1. antiperovskite InCo3N: PBEsol+DMFT electronic heat capacity coefficient γ 35.755 mJ/(mol K²)
2. VO (space group R-3m, No. 166): PBEsol+DMFT electronic heat capacity coefficient γ 6.266 mJ/(mol K²)
3. Ta3NbAs4Se4 (space group C2): PBEsol+DMFT electronic heat capacity coefficient γ 15.11 mJ/(mol K²)
4. Ni2V4P3 (space group Amm2, No. 38), (010) surface, d_slab = 5.2 Å: PBEsol+DMFT electronic heat capacity coefficient γ 49.383 mJ/(mol K²)